Within vdW-DF3-opt2, GePTe3 in R-3 (+1.5% biaxial strain in the (0001) plane) is found to have a frequency of the lowest Γ-point optical mode (negative values denote imaginary frequencies) of 46.31 1/cm.

Within r2SCAN meta-GGA, HfNb2Ge2 in P4/mbm is found to have a bare conduction-electron plasma energy Ep of 2.61 eV, a smallest eigenvalue of the unscreened plasma frequency tensor of 2.40 eV, a lowest bulk plasmon energy of 19.41 eV, an absorptance averaged over the solar spectrum in the opaque limit of 44 %, a T_vis of a 10 nm film of 22 % and a width of the hyperbolic region of 0.00 eV.

Within r2SCAN meta-GGA, TaV4B6 in Cmmm is found to have a Re εr at 633 nm wavelength of 0.84 and an imaginary permittivity ε″ at 633 nm of 20.

Within r2SCAN meta-GGA, Sr2Pt4Zn5 in Fmmm is found to have a lightness in the CIE L*a*b* color space of 80, an a* value of 0.00, a CIE b* of 5 and a chroma (C*ab) of 5.

Ba8NiPdAu2 in P2/m was studied in r2SCAN meta-GGA, where its ΔHf equals -0.38 eV atom⁻¹.

La2OSe2 in Ibam was studied in HSE06 hybrid DFT, where its computed Eg equals 1.51 eV.

Within r²SCAN+rVV10, C7H8BrNO2S in P2_1/c is found to have a minimum hydrogen–nitrogen bond distance d_min of 1.02 angstrom, a minimum carbon–hydrogen bond distance d_min of 1.08 angstrom, a nearest-neighbour C–C distance of 1.39 angstrom, a minimum oxygen–sulfur bond distance d_min of 1.44 angstrom and a minimum carbon–bromine bond distance d_min of 1.90 angstrom.

NaBC6H3F5 in P2_1 was studied in r²SCAN+rVV10, where its F 2p electron count per atom (filled states) equals 5.3 and its band center ε_2p − E_VBM of occupied F states equals -6.08 eV.

Within GGA-PBEsol, CoPdPt6Ge4 in Pm is found to have a density of electronic states g(E) within roughly 0.4 eV on either side of the Fermi level of 0.354 states/eV per atom.

Within r2SCAN meta-GGA, Y3Zn in Cmcm is found to have an average partial charge on zinc by Bader partitioning of -2.21 e.

Within r2SCAN meta-GGA, Mg2RhAl in P4mm is found to have a dip position in the reflection spectrum of 620 nm and a reflectance at the local minimum of the reflection spectrum of 54 %.

Within r²SCAN+rVV10, Nd2Bi in I4/mmm is found to have an optical reflectivity R at 450 nm of 42 %, an optical reflectivity R at 550 nm of 43 %, an optical reflectivity R at 633 nm of 39 % and an optical reflectivity R at 650 nm of 39 %.

La4Rh4O11 in Pm was studied in r²SCAN shifted to the HSE06 gap, where its computed absorption onset relative to the band gap equals 0.04 eV, its direct absorption onset at α = 10 μm⁻¹ equals 0.53 eV, its absorption coefficient at 589 nm from direct transitions equals 36 per μm and its theoretical maximum power conversion efficiency of a 0.5 μm thick solar cell from direct absorption equals 13.6 %.

Sr2PdCuAl4 in Amm2 was studied in r2SCAN meta-GGA, where its optical reflectivity R at 450 nm equals 46 %, its optical reflectivity R at 550 nm equals 44 %, its optical reflectivity R at 633 nm equals 49 % and its optical reflectivity R at 650 nm equals 52 %.

a (102)-oriented β-Ag2HgI4 surface (top layer I, then Ag2HgI2, from the bulk band edges) was studied in r²SCAN+rVV10, where its E_vac − E_CBM equals 4.62 eV.

a (10-11)-oriented Ca2NBr surface in R-3m (top layer half a layer of Br, then Ca) was studied in r2SCAN meta-GGA, where its surface energy equals 0.70 J/m^2.